Calculated properties

platinum telluride (PtTe) (P42/mmc), (101) surface, 13.6 Å slab / mBEEF / WF: 5.11 eV